## In₂GaAs₃ in #119
HSE06 with spin–orbit coupling results
Seebeck coefficient at zero doping and T = 300 K: -676 μV/K
Seebeck coefficient at zero doping and T = 600 K: -337 μV/K
Seebeck coefficient at zero doping and T = 900 K: -218 μV/K

## Li3RhH4 in Cmcm
r2SCAN with spin–orbit coupling results
remark: The undoped crystal's own electrons and holes change the coefficient by 10 μV/K or more up to 10¹⁹ per cm³ at 600 K and up to 10²⁰ at 900 K, and the second set's often at heavier doping and lower temperature too. Those values, of which some even have their sign reversed, hang on the gap, and on giving electrons and holes the same relaxation time. r2SCAN usually makes a gap too narrow. HSE06 gives these bands a gap of 1.00 eV
Seebeck coefficient at zero doping and T = 300 K: -197 μV/K
Seebeck coefficient at zero doping and T = 600 K: -73 μV/K
Seebeck coefficient at zero doping and T = 900 K: -42 μV/K

## BiSc3S6 in P21/m
HSE06 with spin–orbit coupling results
intrinsic Seebeck coefficient along the second most conductive axis at 900 K: 894 μV/K
intrinsic Seebeck coefficient along the least conductive principal axis at 900 K: 900 μV/K

## CsCl-type ruthenium monosilicide
r2SCAN with spin–orbit coupling results
remark: The undoped crystal's own electrons and holes change the coefficient by 10 μV/K or more up to 10²⁰ per cm³ at 300 K, up to 10²¹ at 600 K and up to 10²¹ at 900 K, and the second set's often at heavier doping and lower temperature too. Those values, of which some even have their sign reversed, hang on the overlap, and on giving electrons and holes the same relaxation time. HSE06 gives these bands no gap
Seebeck coefficient at zero doping and T = 300 K: -10 μV/K
Seebeck coefficient at zero doping and T = 600 K: -11 μV/K
Seebeck coefficient at zero doping and T = 900 K: -9 μV/K

## Hf₂SeS₃ in #164
HSE06 with spin–orbit coupling results
Seebeck coefficient at zero doping and T = 900 K: 51 μV/K

## Ba2Sr2P2O in I4/mmm
HSE06 with spin–orbit coupling results
thermoelectric power of the undoped crystal parallel to the a axis at 600 K: -258 μV/K
thermoelectric power of the undoped crystal parallel to the a axis at 900 K: -276 μV/K
thermoelectric power of the undoped crystal parallel to the c axis at 600 K: -351 μV/K
thermoelectric power of the undoped crystal parallel to the c axis at 900 K: -268 μV/K

## BeAs₂ in #14
r2SCAN with spin–orbit coupling results
remark: The undoped crystal's own electrons and holes change the coefficient by 10 μV/K or more up to 10¹⁸ per cm³ at 900 K, and the second set's often at heavier doping and lower temperature too. Those values hang on the gap, and on giving electrons and holes the same relaxation time. r2SCAN usually makes a gap too narrow. HSE06 gives these bands a gap of 1.40 eV
Seebeck coefficient at zero doping and T = 600 K: 67 μV/K
Seebeck coefficient at zero doping and T = 900 K: 23 μV/K

## HgSnS in #63
HSE06 with spin–orbit coupling results
thermoelectric power of the undoped crystal parallel to the a axis at room temperature: -39 μV/K
thermoelectric power of the undoped crystal parallel to the a axis at 600 K: -60 μV/K
thermoelectric power of the undoped crystal parallel to the a axis at 900 K: -76 μV/K
intrinsic Seebeck coefficient along the b axis at room temperature: -66 μV/K
intrinsic Seebeck coefficient along the b axis at 600 K: -98 μV/K
intrinsic Seebeck coefficient along the b axis at 900 K: -117 μV/K

## K₅AuP₂ in #194
HSE06 with spin–orbit coupling results
thermoelectric power of the undoped crystal parallel to the a axis at 900 K: -536 μV/K

## zirconium disulfide in #186
r2SCAN with spin–orbit coupling results
remark: The undoped crystal's own electrons and holes change the coefficient by 10 μV/K or more up to 10¹⁸ per cm³ at 900 K, and the second set's often at heavier doping and lower temperature too. Those values hang on the gap, and on giving electrons and holes the same relaxation time. r2SCAN usually makes a gap too narrow. HSE06 gives these bands a gap of 1.77 eV
thermoelectric power of the undoped crystal parallel to the a axis at 600 K: -748 μV/K
thermoelectric power of the undoped crystal parallel to the a axis at 900 K: -458 μV/K
thermoelectric power of the undoped crystal parallel to the c axis at 600 K: 1153 μV/K
thermoelectric power of the undoped crystal parallel to the c axis at 900 K: 810 μV/K

## CaCd2As2 in P-3m1
r2SCAN with spin–orbit coupling results
remark: The undoped crystal's own electrons and holes change the coefficient by 10 μV/K or more up to 10¹⁸ per cm³ at 900 K, and the second set's often at heavier doping and lower temperature too. Those values hang on the gap, and on giving electrons and holes the same relaxation time. r2SCAN usually makes a gap too narrow. HSE06 gives these bands a gap of 0.87 eV
Seebeck coefficient at zero doping and T = 600 K: -394 μV/K
Seebeck coefficient at zero doping and T = 900 K: -266 μV/K

## PtSnTe in #29
r2SCAN with spin–orbit coupling results
remark: The undoped crystal's own electrons and holes change the coefficient by 10 μV/K or more up to 10¹⁹ per cm³ at 300 K, up to 10²⁰ at 600 K and up to 10²⁰ at 900 K, and the second set's often at heavier doping and lower temperature too. Those values hang on the gap, and on giving electrons and holes the same relaxation time. r2SCAN usually makes a gap too narrow. HSE06 gives these bands a gap of 0.17 eV
Seebeck coefficient at zero doping and T = 300 K: 105 μV/K
Seebeck coefficient at zero doping and T = 600 K: 85 μV/K
Seebeck coefficient at zero doping and T = 900 K: 47 μV/K

## BaPdS2 in Cmcm
HSE06 with spin–orbit coupling results
thermoelectric power of the undoped crystal parallel to the a axis at 600 K: -797 μV/K
thermoelectric power of the undoped crystal parallel to the a axis at 900 K: -659 μV/K
intrinsic Seebeck coefficient along the b axis at 600 K: -1081 μV/K
intrinsic Seebeck coefficient along the b axis at 900 K: -734 μV/K
thermoelectric power of the undoped crystal parallel to the c axis at 600 K: -246 μV/K
thermoelectric power of the undoped crystal parallel to the c axis at 900 K: -174 μV/K

## Bi2Cu2O2TeS in P4mm
r2SCAN with spin–orbit coupling results
remark: The undoped crystal's own electrons and holes change the coefficient by 10 μV/K or more up to 10²⁰ per cm³ at 300 K, up to 10²⁰ at 600 K and up to 10²¹ at 900 K, and the second set's often at heavier doping and lower temperature too. Those values hang on the gap, and on giving electrons and holes the same relaxation time. r2SCAN usually makes a gap too narrow. HSE06 gives these bands a gap of 0.27 eV
Seebeck coefficient at zero doping and T = 300 K: 37 μV/K
Seebeck coefficient at zero doping and T = 600 K: 27 μV/K

## Ba₂SnSbP in #11
HSE06 with spin–orbit coupling results
intrinsic Seebeck coefficient along the direction of highest electrical conductivity at room temperature: -317 μV/K
intrinsic Seebeck coefficient along the direction of highest electrical conductivity at 600 K: -202 μV/K
intrinsic Seebeck coefficient along the direction of highest electrical conductivity at 900 K: -171 μV/K
intrinsic Seebeck coefficient along the second most conductive axis at 600 K: 12 μV/K
intrinsic Seebeck coefficient along the second most conductive axis at 900 K: 33 μV/K

## Ge₃Te₂Se in #164
r2SCAN with spin–orbit coupling results
remark: The undoped crystal's own electrons and holes change the coefficient by 10 μV/K or more up to 10¹⁸ per cm³ at 300 K, up to 10¹⁹ at 600 K and up to 10²⁰ at 900 K, and the second set's often at heavier doping and lower temperature too. Those values hang on the gap, and on giving electrons and holes the same relaxation time. r2SCAN usually makes a gap too narrow. HSE06 gives these bands a gap of 0.29 eV
Seebeck coefficient at zero doping and T = 300 K: 118 μV/K
Seebeck coefficient at zero doping and T = 600 K: 64 μV/K
Seebeck coefficient at zero doping and T = 900 K: 46 μV/K